First-principles data

[DFT-r2SCAN] SrRh2Ga intermetallic [R-3m]: principal component of the electric field gradient at the rhodium site = -7.79 ×10²¹ V/m², Rh quadrupolar asymmetry parameter η_Q = 0.19